Simulation summary

We ran r2SCAN+rVV10 on orthorhombic Pd2Se3 (Cmcm) and found that its vibrational entropy (50 K) is 25.5 J/(mol K), its vibrational entropy (100 K) is 68.5 J/(mol K), its vibrational entropy (200 K) is 137.0 J/(mol K), its vibrational entropy (298 K) is 183.0 J/(mol K), its vibrational entropy (600 K) is 267.5 J/(mol K) and its vibrational entropy (1000 K) is 331.0 J/(mol K).
When USbAs (P4/nmm) is calculated with r²SCAN, the energy above hull is 23 meV/atom, the cohesive energy is 4.40 eV/atom, the states at Fermi level is 0.29 per eV per atom, the unenhanced Sommerfeld coefficient is 2.01 mJ/(mol K²), the density is 9.68 g/cm³ and the formation energy with spin-orbit coupling is -0.786 eV/atom. In experiments on it, the density is 9.9 g/cm³ (Cu2Sb type, X-ray density, X-ray diffraction).